Simulation summary

Task: estimate the PBE+D3(BJ) result for tetragonal CuAl2 (I4/mmm).
Answer: cell volume 84.12 Å³ and number of atoms in the cell 6